DFT results

Compound  Space group  System  Theory  Remark  Result  experiment
Sn2SICl  No. 62  -  DFT (r2SCAN)  -  formation energy per atom -0.68 eV per atom  -
WPI  No. 186  2D form, 1-layer-thick film  r2SCAN+rVV10  -  energy of cleavage 0.97 J m-2  -
perovskite TaKO3  -  -3.6% biaxial strain parallel to (001), zero out-of-plane strain  SCAN  -  effective mass of electrons 0.40 m_0  unstrained TaKO3 (perovskite, Pm-3m): electron mass = 0.8 m_e (density-of-states, Seebeck coefficient)
W4As3Te2I3  No. 6  2D form, 1-layer-thick film  PBE+D3(BJ)  -  energy of cleavage 0.60 J m-2  -
Cr2Tl2O7  No. 88  -  r2SCAN+U  the magnetic order is undecided  largest site-resolved magnetic moment 1.73 μ_B; net magnetization 0.37 T; absolute value of the spin polarization at E_F 69 %  -
Ca3NSb  No. 221  +1.6% strain along [001], no Poisson relaxation  TASK  -  computed E_g (direct) 1.389 eV  -
CuNCl  P-3m1  -  r2SCAN+D3  -  volume 18.5 Å^3/atom  -
Sb4Se3Te3  No. 12  2D form, 1-layer-thick film  MACE-MPA-0+D3(BJ) (machine-learned potential)  -  energy of cleavage 0.44 J m-2  -
MnBaSbF  No. 129  -  r2SCAN+rVV10  -  volume 24.2 Å^3/atom  -
Cu2Pt  No. 164  -  optB88-vdW  -  ab-plane ρ × λ 7.294 10⁻¹⁶ Ω m²; ρ × λ parallel to the c axis 11.69 10⁻¹⁶ Ω m²  -
cristobalite-type BPO4  No. 82  biaxial ε_∥ = +1.5%, (001) plane  DFT (LDA)  doubtful  hole eff. mass (directional harmonic avg.) 2.371 m_0  -
WOCl3  No. 44  -  hybrid DFT (HSE06)  -  computed band gap E_g 1.44 eV  -